DFT results

Compound; Space group; Case; Functional; Remark; Result
TiWAl₁₀; P312, #149; -; DFT-PBEsol; -; V/N 15.5 Å^3/atom
BaGeTeO6; P312; -; DFT-r2SCAN; -; bulk modulus B_0 106 GPa
SrCa2P2; P-3m1; Ca vacancy, in the growth that favours it most; r²SCAN+rVV10 with HSE06 band edges; -; "defect formation energy ΔH_D,q (q = +4, E_F = E_V) 1.40 eV; defect formation energy ΔH_D,q (q = +3, E_F = E_V) 1.56 eV; defect formation energy ΔH_D,q (q = +2, E_F = E_V) 1.80 eV; defect formation energy ΔH_D,q (q = +1, E_F = E_V) 2.58 eV; defect formation energy ΔH_D,q (q = 0, E_F = E_V) 3.35 eV; defect formation energy ΔH_D,q (q = -1, E_F = E_V) 3.53 eV"
Hf₅Si₃; I4/mcm, #140; -; DFT-r2SCAN; -; "unscreened free-electron (Drude) plasma energy 2.60 eV; minimum unscreened plasma energy over polarizations 2.20 eV; lowest plasmon energy 18.37 eV; total solar absorptance of an opaque surface 47 %; luminous transmittance T_lum for a 10 nm thin film 27 %; spectral width of the hyperbolic regime 0.00 eV"
Hg₂Mg₄SeTe₅; P3m1, #156; -; DFT-r2SCAN; -; "density 5.052 g/cc; mean nearest-neighbour (NN) spacing 2.756 Å; unit-cell edge length a 4.556 Å; unit-cell parameter c 22.22 Å; mean distance d_avg of the 4 nearest atoms from the Mg site 2.779 Å"
Pd₃Ge; Fm-3m, #225; -; DFT-r2SCAN; -; V/N 14.8 Å^3/atom
perovskite TmVO₃; -; -; r²SCAN+U; -; "rms atomic displacement of thulium per Cartesian direction at 298 K 0.066 Å; rms atomic displacement of vanadium per Cartesian direction at 298 K 0.056 Å; rms atomic displacement of oxygen per Cartesian direction at 298 K 0.074 Å"
Ba₂Cu₂Te₂S; C2/m, #12; -; r²SCAN+rVV10; -; "V_zz at the Ba nucleus -3.17 ×10²¹ V/m²; EFG asymmetry (Ba) 0.77; Ba quadrupolar coupling constant C_Q (absolute value) 18.1 MHz; highest nuclear quadrupole resonance frequency of barium 9.91 MHz; V_zz at the Cu nucleus -1.08 ×10²¹ V/m²; EFG asymmetry (Cu) 0.57"
C₂₄H₅₆BiI₉N₄; P-1, #2; [010] axis strained uniaxially by +1.5%; DFT-HSE06; -; average electron effective mass 4.84 mₑ
chalcopyrite AgInS2; I-42d; In on S's site; r²SCAN with HSE06 band edges; further charges may be stable; "trap level E_t − E_v (3+/2+) 0.24 eV; trap depth E_c − E_t (3+/2+) 1.23 eV; trap level E_t − E_v (2+/+) 0.31 eV; trap depth E_c − E_t (2+/+) 1.16 eV; trap level E_t − E_v (+/0) 1.12 eV; trap depth E_c − E_t (+/0) 0.34 eV"
a-Al₂SiO₅; -; Cu_Al, arithmetic mean over sites; DFT-HSE06; "this method missed its lab check; a learned potential made the glass; HSE06 spreads holes too much in silica; only 3 of 6 sites gave a value"; "vertical defect level above E_v, charge state -1 to 0 0.41 eV; vertical defect level below E_c, charge state -1 to 0 5.32 eV"
Cs₃WBr₈; Cmc2₁, #36; -; r²SCAN+U+rVV10; -; "mean-field critical temperature 168 K; paramagnetic Curie–Weiss temperature 168 K; energy width of the spin-wave spectrum 170 meV"
C₃H₅ClN₄O₄; P2₁/c, #14; -; r²SCAN+rVV10 shifted to the HSE06 gap; -; "threshold energy for direct absorption of 1 per micrometer 3.32 eV; calculated E_onset − E_g 0.06 eV; threshold energy for direct absorption of 10 per micrometer 5.44 eV; direct optical absorption coefficient α at λ = 589 nm 0.00 per μm; maximum theoretical PV efficiency for a 0.5-micrometer-thick absorber (direct absorption only) 1.9 %"
KNaSmNbO5; P4/nmm; (100) surface, 8.5 Å film; DFT-PBEsol; -; maximum local spin moment 4.994 μ_B
YAu2Al4Si; P4/nmm; -; DFT-r2SCAN; -; "V_zz at the Si nucleus -0.93 ×10²¹ V/m²; EFG asymmetry (Si) 0.00"
CaFe2WSb(PO4)6; P1; -; r²SCAN+U; -; "largest local moment 4.04 μ_B; volume magnetization μ_0M 0.23 T; E(lowest non-FM order) − E(FM) 2 meV per magnetic atom"
ZrCu₄Zn₄; I4/mmm, #139; -; DFT-r2SCAN; -; "spectral reflectance R(λ) at 450 nm 57 %; spectral reflectance R(λ) at 550 nm 61 %; spectral reflectance R(λ) at 633 nm 62 %; spectral reflectance R(λ) at 650 nm 61 %"
PtSiS; Pca21; -; DFT-HSE06; -; calculated band gap E_g 1.79 eV
LaYIn₂; Fm-3m, #225; -; DFT-r2SCAN; metallic, and in good metals electrons carry most of the heat; "B/G ratio 2.24; longitudinal wave speed c_L 3.68 km s⁻¹; transverse acoustic velocity 1.95 km s⁻¹; Debye velocity 2.18 km s⁻¹; Θ_D 212 K; glass limit of κ_lat 0.45 W/(m·K)"
CaMg₂MoN₄; Pmn2₁, #31; -; DFT-r2SCAN; -; "V_zz at the Ca nucleus -2.30 ×10²¹ V/m²; EFG asymmetry (Ca) 0.10; Ca quadrupolar coupling constant C_Q (absolute value) 2.27 MHz; highest nuclear quadrupole resonance frequency of calcium 0.486 MHz; V_zz at the Mg nucleus 0.65 ×10²¹ V/m²; EFG asymmetry (Mg) 0.32"
Ag₂Al₂TeSe₃; C2, #5; V_Te, under the most favorable growth conditions for the defect; r²SCAN+rVV10 with HSE06 band edges; -; formation energy with the Fermi level at midgap 2.29 eV
Y3Ni2Ag3; P-62m; -1% biaxial strain in the (0001) plane; PET-OMAD-S (machine-learned potential); -; "strain energy E_s 1.263 meV/atom; mean in-plane stress σ_∥ (positive = tensile) -1.052 GPa"
Zr₃Ti₃Te₄; Amm2, #38; [100] axis strained uniaxially by +2%; rVV10; without LO-TO splitting; highest optical phonon frequency at Γ 235 cm⁻¹
HfPo; P6₃/mmc, #194; -; DFT-r2SCAN; -; "ε_1 at 633 nm 3.1; ε_2 at 633 nm 23"